Simulation summary

formula	space group	case	functional	remark	result
InPdTiMg	F4̄3m	cell parameters taken from MgScPdIn	OFR2	-	density of states within about 0.2 eV of the Fermi level 0.564 states/eV per atom; mean Fermi velocity 3.729 10⁵ m/s
RuBe₄Ge	F4̄3m	-	SCAN	-	density of states within about 0.2 eV of the Fermi level 0.140 states/eV per atom
Np	P4/nmm	under biaxial strain of +3.6% in the (001) plane, other dimensions fixed	WC	-	density of states within about 0.2 eV of the Fermi level 2.785 states/eV per atom; mean Fermi velocity 1.697 10⁵ m/s
SnHgSe	Cmme	under biaxial strain of -1% in the (001) plane	HISS+SOC	-	density of states within about 0.2 eV of the Fermi level 0.100 states/eV per atom
Sn₂Ni₂ScLa	P3̄m1	at 3 GPa	HISS	-	density of states within about 0.2 eV of the Fermi level 0.284 states/eV per atom
Au₂PtLa	C2/c	at 1.5 GPa	rMS-RPBEl	-	density of states within about 0.2 eV of the Fermi level 0.439 states/eV per atom
Zr4SnC2As	P-6m2	-	AM05	doubtful: the average over energy may be far from the value at the Fermi level itself, and can even change the other way	density of states within about 0.2 eV of the Fermi level 0.292 states/eV per atom
NbTa₂CN₂	Pm	shear strain of +4.5% between the [100] and [010] directions	PBEsol	-	density of states within about 0.2 eV of the Fermi level 0.231 states/eV per atom; energy relative to the unstrained cell 11.10 meV/atom; shear stress 6.882 GPa